Simulation summary

formula & symmetry & theory & remark & ΔHf [eV/atom] \\
\hline
BaAl2SnO6 & P4/mmm & hybrid DFT (HSE06) & doubtful: it includes the strain energy of another functional's geometry & -2.28 \\
C2H8N8O6Sr & C2/c & r2SCAN+rVV10 & - & -0.63 \\
Fr2KEuF6 & Fm-3m & DFT (r2SCAN) & - & -3.36 \\
Fe3In & Pm-3m & RPA@PBEsol & doubtful: it includes the strain energy of another functional's geometry & 0.04 \\